monoclinic ScOF (P21/c), hole transport by r²SCAN with spin–orbit coupling -> highest power factor over relaxation time (300 K) 44 ×10¹⁰ W/(m K² s), highest power factor over relaxation time (600 K) 78 ×10¹⁰ W/(m K² s), highest power factor over relaxation time (900 K) 88 ×10¹⁰ W/(m K² s)
CaLa2B10O19 (C2), hole transport by r²SCAN with spin–orbit coupling (remark: The holes are so heavy that they may hop rather than move in bands, which the calculation assumes) -> highest power factor over relaxation time (600 K) 4.2 ×10¹⁰ W/(m K² s), highest power factor over relaxation time (900 K) 5.0 ×10¹⁰ W/(m K² s)
AgRhF4 (P21/c), hole transport by r²SCAN with spin–orbit coupling (remark: The undoped crystal's own electrons and holes change the coefficient by 10 μV/K or more up to 10¹⁸ per cm³ at 600 K and up to 10¹⁹ at 900 K, and the second set's often at heavier doping and lower temperature too. Those values hang on the gap, and on giving electrons and holes the same relaxation time. r2SCAN usually makes a gap too narrow. HSE06 gives these bands a gap of 2.27 eV) -> highest power factor over relaxation time (300 K) 8.1 ×10¹⁰ W/(m K² s), highest power factor over relaxation time (600 K) 19 ×10¹⁰ W/(m K² s), highest power factor over relaxation time (900 K) 24 ×10¹⁰ W/(m K² s)
CdZnO2 (Pna21), n-type conduction by r²SCAN with spin–orbit coupling (remark: The undoped crystal's own electrons and holes change the coefficient by 10 μV/K or more up to 10¹⁸ per cm³ at 600 K and up to 10¹⁸ at 900 K, and the second set's often at heavier doping and lower temperature too. Those values hang on the gap, and on giving electrons and holes the same relaxation time. r2SCAN usually makes a gap too narrow. HSE06 gives these bands a gap of 1.59 eV) -> highest power factor over relaxation time (300 K) 1.3 ×10¹⁰ W/(m K² s), highest power factor over relaxation time (600 K) 3.6 ×10¹⁰ W/(m K² s), highest power factor over relaxation time (900 K) 6.8 ×10¹⁰ W/(m K² s)
Ba3SrSi8O8N8 (P1), n-type conduction by HSE06 with spin–orbit coupling -> highest power factor over relaxation time (300 K) 4.3 ×10¹⁰ W/(m K² s), highest power factor over relaxation time (600 K) 7.9 ×10¹⁰ W/(m K² s), highest power factor over relaxation time (900 K) 11 ×10¹⁰ W/(m K² s)
double perovskite Ba2LuSbO6, n-type conduction by r²SCAN with spin–orbit coupling -> highest power factor over relaxation time (with a coefficient of at least 100 microvolt per K, 600 K) 6.8 ×10¹⁰ W/(m K² s), highest power factor over relaxation time (with a coefficient of at least 100 microvolt per K, 900 K) 15 ×10¹⁰ W/(m K² s)
BiScO3 (R3c), hole transport by r²SCAN with spin–orbit coupling -> highest power factor over relaxation time (300 K) 35 ×10¹⁰ W/(m K² s), highest power factor over relaxation time (600 K) 43 ×10¹⁰ W/(m K² s), highest power factor over relaxation time (900 K) 44 ×10¹⁰ W/(m K² s)
Ta3SBr7 (Cm), hole transport by r²SCAN with spin–orbit coupling (remark: The undoped crystal's own electrons and holes change the coefficient by 10 μV/K or more up to 10¹⁸ per cm³ at 600 K and up to 10¹⁹ at 900 K, and the second set's often at heavier doping and lower temperature too. Those values, of which some even have their sign reversed, hang on the gap, and on giving electrons and holes the same relaxation time. r2SCAN usually makes a gap too narrow. HSE06 gives these bands a gap of 1.58 eV; The holes are so heavy that they may hop rather than move in bands, which the calculation assumes) -> highest power factor over relaxation time (300 K) 8.2 ×10¹⁰ W/(m K² s), highest power factor over relaxation time (600 K) 6.4 ×10¹⁰ W/(m K² s), highest power factor over relaxation time (900 K) 5.1 ×10¹⁰ W/(m K² s)